First-principles data

L10 FeNi [P4/mmm]; MACE-MPA-0 (machine-learned potential); unit cell volume (Z = 1): 22.77 Å³; volume per atom: 11.38 Å³